Calculated properties

SrPbSn$_{2}$Br$_{8}$ [P2/m]
functional: r2SCAN+rVV10
hole mass (along b): 0.71 m_e
hole mass (at 14° from c): 0.74 m_e
hole mass (at 14° from the normal to the bc plane): 1.4 m_e